DFT results

When AgCuAlIn3 (I212121) is calculated with rev-vdW-DF2 (remark: doubtful: it includes the strain energy of another functional's geometry), the ΔH_mix relative to AgCuIn4 (P4/mmm) and AgCuAl4 (P4/mmm) is 40.98 meV per atom.